compound & space group & system & method & remark & result \\
\hline
La$_{4}$VOSe$_{6}$ & P6$_{3}$mc, no. 186 & - & r²SCAN & - & lattice vibrational free energy at 50 K 26 meV atom⁻¹; lattice vibrational free energy at 100 K 21 meV atom⁻¹; lattice vibrational free energy at 200 K -2 meV atom⁻¹; lattice vibrational free energy at 298 K -37 meV atom⁻¹; lattice vibrational free energy at 600 K -185 meV atom⁻¹; lattice vibrational free energy at 1000 K -441 meV atom⁻¹ \\
Y$_{2}$Ni$_{9}$Ga & Cmmm, no. 65 & - & r²SCAN & - & ħω_p 3.38 eV; root-mean-square Fermi velocity 2.87 ×10⁵ m/s; product of resistivity and mean free path 14.0 ×10⁻¹⁶ Ω m²; lowest plasma frequency ω$_{p}$ 3.15 eV; maximum plasma frequency 3.56 eV; ρλ product along the best axis 13.4 ×10⁻¹⁶ Ω m² \\
Cs$_{3}$Ag$_{2}$I$_{7}$ & I4/mmm, no. 139 & - & HSE06 & - & computed band gap 0.00 eV \\
zinc phosphorus trisulfide & C2/m, no. 12 & for T = 300 K & r2SCAN+rVV10 & - & median free path of the heat carriers 35 nm; median v$_{g}$ (heat carriers) 2.8 km s⁻¹; median τ$_{ph}$ (heat carriers) 8.6 ps \\
K$_{2}$Cu$_{5}$Te$_{5}$ & Cmcm, no. 63 & - & Meep, on r2SCAN+rVV10 & - & wire-grid extinction ratio (ER) at λ = 248 nm 33.7 dB; transmittance of the wire-grid polariser at a wavelength of 248 nm 44 % \\
CsCd$_{4}$As$_{3}$ & P4/mmm, no. 123 & - & r2SCAN and r2SCAN+rVV10 & - & static ε$_{r}$ 22.4 \\
MnGaAlSe$_{4}$ & I-4, no. 82 & - & r2SCAN+rVV10 and HSE06 & - & single-crystal elastic constant C16 2.0 GPa \\
Sr$_{2}$Sb$_{2}$O$_{2}$Se$_{3}$ & C2/m, no. 12 & Nd substitutional on Sr (NdSr), in the growth regime where the defect forms most readily & r2SCAN with HSE06 band edges & By its imaginary polar vibration the perfect crystal would distort at 0 K, and these numbers are for the undistorted form & charge-state +1 formation energy (E$_{F}$ at the VB maximum) 0.17 eV; charge-state -1 formation energy (E$_{F}$ at the VB maximum) 1.89 eV \\